Sc4PtNi2Ga [R-3m, No. 166] | PBEsol | cell volume V (hexagonal axes) 397.7 Å³ | number of atoms in the cell 24
Sc4RhCo2Hg [R-3m] | PET-OMat-S (machine-learned potential) | cell volume V (hexagonal axes, 24 atoms) 418.1 Å³
Mo2RhNi [P4/mmm, No. 123] | r2SCAN | cell volume V 54.92 Å³ | number of formula units Z 1 | volume per atom 13.73 Å³
MgZr3Ir2NiZn2 [Amm2, No. 38] | r2SCAN | cell volume V (Z = 2) 306.4 Å³
GaIn3N4 [P-43m, No. 215] | PET-OMat-S+D3(BJ) (machine-learned potential) | cell volume V 116.8 Å³ | number of formula units Z 1
TiCoNiAl [F-43m, No. 216] | EAM (force field) | cell volume V 221.9 Å³ | number of formula units Z 4
AlVO2Se2 [Cmmm, No. 65] | PET-OMat-S (machine-learned potential) | cell volume V 186.0 Å³ | number of atoms in the cell 12
NbW4Mo5 [P4/mmm] | MACE-MPA-0 (machine-learned potential) | cell volume V 160.7 Å³ | number of atoms in the cell 10 | volume per atom 16.07 Å³
PdPt2AgO6 [Cmmm, No. 65] | PBEsol | cell volume V 230.7 Å³ | number of formula units Z 2
ZnCd4HgS6 [Pm] | MACE-MPA-0+D3(BJ) (machine-learned potential) | cell volume V (Z = 1) 292.2 Å³
Sn3Pb5S2Se4Te2 [I4/mmm, No. 139] | r2SCAN | cell volume V (32 atoms) 944.1 Å³
Mg2Zn8Se2Te3S5 [Pm, No. 6] | PBEsol | cell volume V 459.4 Å³ | number of formula units Z 1 | volume per atom 22.97 Å³
V6SiAs [Pm-3, No. 200] | HSE06 | cell volume V 102.1 Å³ | number of formula units Z 1 | volume per atom 12.76 Å³
La4Rh2Pd [I-42d] | r2SCAN | cell volume V (Z = 4) 744.5 Å³ | volume per atom 26.59 Å³
Cd3SSe2 [Cc] | PBE+D3(BJ) | cell volume V (24 atoms) 662.2 Å³ | volume per atom 27.59 Å³
Ac2RhSiAs [P4/nmm, No. 129] | r2SCAN | cell volume V (10 atoms) 277.2 Å³